DFT results

formula & symmetry & theory & result \\
\hline
V6NiRh & Pm-3 & r2SCAN meta-GGA & total spin moment 0.00 μB per formula unit \\
CaHf$_3$N$_4$ & P6$_3$/mmc & r2SCAN meta-GGA & magnetic moment 0.00 μB/formula unit \\